BeZnSe2 (R3m, #160), uniaxial strain ∥ [0001]: +3%, transverse dimensions constant
functional: DFT (PBEsol)
theoretical band gap: 1.96 eV